First-principles data

- HfVTi2Si8 (space group Cm): PBEsol unit cell volume (24 atoms) 338.6 Å³, volume per atom 14.11 Å³
- orthorhombic Ir3Pd5 (space group Cmmm): r²SCAN unit cell volume (Z = 2) 234.3 Å³